DFT results

| Compound | Symmetry | Case | Method | Share of Te p at the top of a free layer's filled states [%] | Share of Al s at the bottom of a free layer's empty states [%] | Share of Al p at the bottom of a free layer's empty states [%] | Share of Br s at the bottom of a free layer's empty states [%] | Share of Br p at the bottom of a free layer's empty states [%] | Share of Te s at the bottom of a free layer's empty states [%] |
|---|---|---|---|---|---|---|---|---|---|
| orthorhombic AlTeBr | Pca21, orthorhombic | orbitals: Al Br Te | r²SCAN+rVV10 | 62 | 31 | 26 | 1 | 6 | 5 |